Calculated properties

hybrid DFT (HSE06) run on silver ditungstate (Ag₂W₂O₇) [P-1] finished: volume of the conventional unit cell (Z = 2) = 327.6 Å³